Calculated properties

1. ScTi2Co3 (P4/mmm): DFT-r2SCAN formation energy from the elements -0.39 eV per atom